DFT results

At the GGA-PBE level, NaBiO2 in R-3m shows a unit cell volume (hexagonal axes, Z = 3) of 187.2 Å³.
According to r2SCAN+rVV10, the Co-Sn compound CoSn in P21/m has a unit cell volume of 62.59 Å³ and a number of formula units Z of 2.
At the MACE-MPA-0 (machine-learned potential) level, the Fe-Pt compound Fe3Pt in I4/mmm (remark: doubtful: it relaxed to a cell whose proportions differ from the given one's by over 8%) shows a unit cell volume (Z = 4) of 209.6 Å³.
At the r²SCAN level, ScTi7Fe8 in Pm-3m shows a unit cell volume (16 atoms) of 206.7 Å³.
At the LDA level, Pd5PbSb in I4/mmm shows a unit cell volume of 460.3 Å³ and a number of atoms in the cell of 28.
According to GGA-PBEsol, GaAl6Sb4As3 in R3m has a unit cell volume (hexagonal axes) of 1109 Å³ and a number of atoms in the cell of 42.
At the GGA-PBE level, TaN (tantalum nitride) in P63/mmc shows a unit cell volume (Z = 2) of 43.04 Å³.
According to r²SCAN, Nd3ZnN (neodymium zinc nitride) in Pm-3m has a unit cell volume (Z = 1) of 123.1 Å³.
According to r²SCAN, Pt4Sn in I4/m has a unit cell volume of 161.6 Å³ and a number of formula units Z of 2.
At the r2SCAN+rVV10 level, C16H15NOS in Cc shows a unit cell volume of 1251 Å³ and a number of formula units Z of 4.
At the r2SCAN+rVV10 level, Hf2Be2PbTe2 (hafnium beryllium lead telluride) in Cmmm shows a unit cell volume (14 atoms) of 285.3 Å³ and a volume per atom of 20.38 Å³.
According to PBE+U, Li3RuCo2O6 in C2/m has a unit cell volume (Z = 2) of 225.8 Å³.
According to PET-OMat-S (machine-learned potential), Ca2BiNbO6 (calcium bismuth niobium oxide) in P4/mmm has a unit cell volume of 152.7 Å³ and a number of atoms in the cell of 10.
At the GGA-PBEsol level, SiNbAlC in P-3m1 shows a unit cell volume (Z = 2) of 107.4 Å³.
According to r²SCAN, Zn2Ga2O5 (zinc gallium oxide) in R3m has a unit cell volume (hexagonal axes) of 295.1 Å³ and a number of atoms in the cell of 27.
According to GGA-PBE, SrZrO3 (strontium zirconium oxide) in Imma has a unit cell volume (Z = 4) of 282.5 Å³.